Computed values

Within r2SCAN+U, Fe₄MnZnO₈ in F-43m, no. 216 (gap: HSE06, wavelength: 589, thickness: 500) is found to have a calculated Kane energy at the minimum direct band gap of 0.04 eV.
Within r2SCAN, dolomite-type SrSnB₂O₆ is found to have a calculated Kane energy at the minimum direct band gap of 2.76 eV.